First-principles data

Within DFT-PBE, Al₄CoIr₂Rh (P4/mmm, no. 123) is found to have a total spin moment per formula unit of 0.48 μB.
Au₂In₂Pt (P-3m1, no. 164) was studied in r2SCAN+rVV10, where its total magnetic moment equals 0.00 μB/formula unit.
Within r2SCAN+rVV10, Co₅P₂Si (P4/nmm, no. 129) (remark: the magnetic order is undecided) is found to have a magnetic moment of 0.07 μB per formula unit.
CoPd4P (Cmcm) was studied in DFT-r2SCAN, where its magnetic moment equals 2.29 μB per formula unit.
Within r2SCAN+rVV10, AsIn₃Se₂Te (Cm, no. 8) is found to have a total magnetic moment per formula unit of 0.00 μB.
BaFeO₆Os (P-31m, no. 162) was studied in MS-B86bl (remark: another spin order may be lower), where its net moment per formula unit equals 2.75 μB.
Within DFT-r2SCAN, Ba₄N₄W (C2/c, no. 15) is found to have a magnetic moment of 0.00 μB per formula unit.
TiZr₃ (Cmcm, no. 63) was studied in DFT-r2SCAN, where its total magnetic moment equals 0.00 μB per formula unit.